DFT results

Crystal & Space group & Functional & Result \\
\hline
Cs2ClI & R-3m & MACE-MPA-0 (machine-learned potential) & volume of the conventional unit cell (hexagonal axes, 12 atoms) 613.2 Å³ \\
monoclinic Al2 As3 In4 P2 Sb1 & #6 & r²SCAN & volume of the unit cell 319.1 Å³; number of atoms in the cell 12; volume per atom 26.59 Å³ \\
Cd2Sb2O7 & C2/m & PET-MAD-S 1.6 (machine-learned potential) & cell volume V (22 atoms) 343.3 Å³ \\
tetragonal Ge5 Pb1 & #119 & GGA-PBEsol & conventional cell volume 306.5 Å³; number of formula units Z 2 \\
cubic Co1 Cu4 Hf4 Ir3 Sc4 & #215 & GGA-PBEsol & unit-cell volume 261.0 Å³; number of formula units Z 1 \\
β′-MoO3 & - & PET-MAD-S 1.6 (machine-learned potential) & unit cell volume 429.0 Å³; number of atoms in the cell 32; volume per atom 13.41 Å³ \\
BeZnO2 & Pmn21 & optB88-vdW & unit cell volume 74.99 Å³; number of formula units Z 2 \\
monoclinic Ge1 Mg2 O6 Sn1 & #8 & SevenNet-l3i5 (machine-learned potential) & unit-cell volume (20 atoms) 244.8 Å³ \\